Calculated properties

Compound; Symmetry; Theory; Result; measured
Bi3O3(AsO4); R3m; r2SCAN meta-GGA; "E_above_hull 57 meV per atom; cohesive energy 4.01 eV/atom; mass per unit volume 7.92 g/cm³; SOC-corrected formation energy -1.191 eV/atom"; -
LiCuMn2O6; Cm; r2SCAN+U; "E_above_hull 108 meV per atom; mass per unit volume 3.81 g/cm³"; -
NiReF6; P-1; r2SCAN+U+rVV10; "E_above_hull 200 meV per atom; mass per unit volume 5.63 g/cm³; SOC-corrected formation energy -2.094 eV/atom"; -
EuCd2I6; R-3m; r2SCAN+rVV10; "E_above_hull 20 meV per atom; cohesive energy 2.60 eV/atom; mass per unit volume 5.52 g/cm³; SOC-corrected formation energy -1.056 eV/atom"; -
Bi2Cu2ZrO4S2; I4/mmm, No. 139; r2SCAN meta-GGA; "E_above_hull 40 meV per atom; cohesive energy 4.75 eV/atom; mass per unit volume 7.94 g/cm³; SOC-corrected formation energy -1.455 eV/atom"; -
ordered GeTe0.75Se0.25; P2/c, No. 13; r2SCAN+rVV10; "E_above_hull 60 meV per atom; cohesive energy 3.36 eV/atom; mass per unit volume 6.04 g/cm³; SOC-corrected formation energy -0.046 eV/atom"; -
Ca2CuNSe; P4/mmm, No. 123; r2SCAN meta-GGA; "E_above_hull 83 meV per atom; cohesive energy 4.32 eV/atom; mass per unit volume 4.30 g/cm³"; -
Na2AlCrO4; P2/m, No. 10; r2SCAN+U; "E_above_hull 18 meV per atom; mass per unit volume 4.01 g/cm³"; -
TlBa2Cu2CmO7; Pmm2; r2SCAN+U; "E_above_hull 0.0 meV per atom; mass per unit volume 8.36 g/cm³; total magnetization 0.00 μB per formula unit; SOC-corrected formation energy -2.063 eV/atom"; -
Cu6MgOF11; P1, No. 1; r2SCAN+U; "E_above_hull 107 meV per atom; mass per unit volume 4.51 g/cm³"; -
Cs2AgSbI6; Fm-3m, No. 225; r2SCAN+rVV10; "E_above_hull 14 meV per atom; cohesive energy 2.57 eV/atom; mass per unit volume 4.95 g/cm³; SOC-corrected formation energy -0.933 eV/atom"; -
Yb(OH)2Cl; P21/m; r2SCAN+rVV10; "E_above_hull 0.0 meV per atom; cohesive energy 4.48 eV/atom; mass per unit volume 5.94 g/cm³; SOC-corrected formation energy -2.178 eV/atom"; -
MoCl3; P-31c, No. 163; r2SCAN+U+rVV10; "E_above_hull 0.0 meV per atom; mass per unit volume 3.46 g/cm³"; MoCl3 (phase not stated): density 3.74 g/cm³
K2NpSbO6; Fm-3m; r2SCAN meta-GGA; "E_above_hull 15 meV per atom; cohesive energy 4.95 eV/atom; mass per unit volume 6.28 g/cm³; SOC-corrected formation energy -2.395 eV/atom"; -
CsIn2TiI6; Cm, No. 8; r2SCAN+U+rVV10; "E_above_hull 27 meV per atom; mass per unit volume 4.89 g/cm³; SOC-corrected formation energy -0.923 eV/atom"; -
CsPdScCl6; P312, No. 149; r2SCAN+rVV10; "E_above_hull 77 meV per atom; cohesive energy 3.78 eV/atom; mass per unit volume 2.93 g/cm³"; -